Calculated properties

| Compound | Space group | Functional | Result |
|---|---|---|---|
| MoSb2 | Cmc21 | r2SCAN | volume of the unit cell 261.7 Å³; number of atoms in the cell 12 |
| Sr2PdPt3 | R-3m | PET-OMat-S (machine-learned potential) | volume of the conventional unit cell (hexagonal axes) 368.2 Å³; number of atoms in the cell 18 |